DFT results

tetragonal Al2AsSe4 [P4/nnc] was studied in r2SCAN+rVV10, where its nearest neighbours (Al–Se) equals 2.39 Å and its nearest neighbours (As–As) equals 2.69 Å.

tetragonal FePdPt4 [P4/mmm] (collinear up-up-down state) was studied in DFT-PBEsol, where its mean distance to the nearest neighbour equals 2.674 Å.

monolayer WSi2N4 in contact with Y(0001) was studied in r2SCAN+rVV10 with HSE06 band edges (remark: the sheet didn't stay whole; this method failed a lab check: a barrier's change between two contacts, against spectra), where its electron barrier equals 1.098 eV and its hole barrier equals 1.596 eV.

tetragonal As2LaY2 [P4/mbm] was studied in r2SCAN+rVV10, where its field gradient Vzz (La) equals 17.0 ×10²¹ V/m², its field gradient's asymmetry (La) equals 0.00, its quadrupole coupling size (La) equals 84.7 MHz, its highest NQR line (La) equals 18.2 MHz and its field gradient Vzz (As) equals -3.97 ×10²¹ V/m².

Within DFT (r2SCAN), Li2TaNbO6 [R3] is found to have an elastic constant (C11) of 223 GPa, an elastic constant (C12) of 59.4 GPa, an elastic constant (C13) of 76.7 GPa, an elastic constant (C33) of 263 GPa, an elastic constant (C44) of 75.3 GPa and an elastic constant (C14) of 3.7 GPa.

Within DFT (r2SCAN), orthorhombic Hg3SeTe2 [Pmm2] is found to have a lowest optical phonon at the zone centre (negative if imaginary) of 12.96 cm⁻¹.

A S–O defect pair (S(Si)–O(i)) in c-Si was studied in hybrid DFT (HSE06), where its binding energy (positive if they attract) (Fermi level at the valence band's top) equals 0.43 eV, its binding energy (positive if they attract) (Fermi level at mid-gap) equals 0.48 eV, its binding energy (positive if they attract) (Fermi level at the conduction band's bottom) equals 0.58 eV and its binding energy (positive if they attract) (between neutral defects) equals 0.58 eV.

Within DFT (LDA), SnSi5C2Ge4 [P1] is found to have a density of states within about 0.4 eV of the Fermi level of 0.175 states/eV per atom.